Calculated properties

rock-salt calcium sulfide (Fm$\bar{3}$m, #225) by diffusion Monte Carlo on cohesion (with LDA's fixed nodes, against r2SCAN+rVV10) → change in cohesive energy on going from DFT to diffusion QMC -0.27 eV/atom